First-principles data

1. Rb2CaF4 [I4/mmm]: r2SCAN meta-GGA cell volume 274.3 Å³, number of formula units Z 2, volume per atom 19.59 Å³
2. La2Pd6SnB [R-3m]: r2SCAN meta-GGA volume of the unit cell (hexagonal axes, 30 atoms) 584.4 Å³
3. orthorhombic YTaO4 [Cmmm, no. 65]: r2SCAN meta-GGA unit-cell volume (12 atoms) 159.4 Å³, volume per atom 13.28 Å³
4. FeNi [Pnma]: r2SCAN meta-GGA unit-cell volume (Z = 8) 180.2 Å³
5. monoclinic InGaTe3 [Cc, no. 9]: HSE06+D3 unit cell volume (20 atoms) 635.2 Å³
6. Ba2SO [Pmma]: MACE-MPA-0 (machine-learned potential) cell volume V (Z = 2) 215.8 Å³
7. CsScRu(CN)6 [F-43m]: r2SCAN meta-GGA unit cell volume (60 atoms) 1227 Å³
8. orthorhombic YFeSi2 [Cmcm, no. 63]: r2SCAN meta-GGA unit cell volume 268.2 Å³, number of atoms in the cell 16